DFT results

According to r2SCAN+rVV10, monoclinic LaZrPN$_{4}$ (P2$_{1}$/m) has a volume of the unit cell of 181.4 Å³ and a number of formula units Z of 2.
According to SCAN, trigonal RbTlHfF$_{6}$ (P312) has a unit cell volume of 185.6 Å³ and a number of atoms in the cell of 9.
According to BEEF-vdW, tetragonal Ta$_{3}$Ni$_{4}$ (I4/mmm) has a unit cell volume of 197.7 Å³ and a number of atoms in the cell of 14.
According to DFT (LDA), cubic PbHfO3 (Pm-3m) has a volume of the unit cell (5 atoms) of 67.10 Å³.
According to MACE-MPA-0 (machine-learned potential), orthorhombic Ta$_{2}$Zr$_{3}$ (Fmmm) has a unit-cell volume (Z = 4) of 421.1 Å³ and a volume per atom of 21.05 Å³.
According to r2SCAN+SOC, AgHg2InS4 (I-42m) has a unit cell volume (Z = 2) of 402.6 Å³.
According to SCAN, CuAu-I Al$_{0.5}$Ga$_{0.5}$As has a volume of the conventional unit cell of 91.35 Å³, a number of atoms in the cell of 4 and a volume per atom of 22.84 Å³.
At the DFT-r2SCAN level, CeAu4Si12 (Im-3) shows a volume of the conventional unit cell of 608.6 Å³ and a number of formula units Z of 2.
At the r2SCAN+rVV10 level, monoclinic K$_{2}$UZrS$_{6}$ (P2$_{1}$/c) shows a volume of the conventional unit cell of 503.4 Å³ and a number of atoms in the cell of 20.
At the r2SCAN+rVV10 level, rhombohedral SrAg$_{8}$Te$_{6}$ (R$\bar{3}$) shows a volume of the conventional unit cell (hexagonal axes) of 1195 Å³ and a number of atoms in the cell of 45.
According to SevenNet-l3i5 (machine-learned potential), monoclinic Ni$_{4}$AuAgSn$_{4}$ (Pm) has a unit cell volume of 174.2 Å³ and a number of formula units Z of 1.
According to r2SCAN+rVV10, triclinic C$_{16}$H$_{20}$FNO$_{2}$ (P1) has a unit cell volume (Z = 2) of 670.4 Å³.
According to r2SCAN+rVV10, rhombohedral In$_{4}$Ge$_{5}$Se$_{4}$Br$_{2}$ (R$\bar{3}$m) has a unit cell volume (hexagonal axes) of 1246 Å³ and a number of atoms in the cell of 45.
At the DFT-r2SCAN level, rhombohedral Ba$_{3}$NdIrO$_{6}$ (R$\bar{3}$c) shows a unit-cell volume (hexagonal axes, Z = 6) of 1098 Å³ and a volume per atom of 16.64 Å³.
At the DFT-r2SCAN level, HfZr3N4O2 (Amm2) shows a cell volume of 353.1 Å³, a number of formula units Z of 2 and a volume per atom of 17.65 Å³.
At the DFT-PBEsol level, Ca10As5ClBr4 (R-3m) shows a conventional cell volume (hexagonal axes, 60 atoms) of 1626 Å³ and a volume per atom of 27.10 Å³.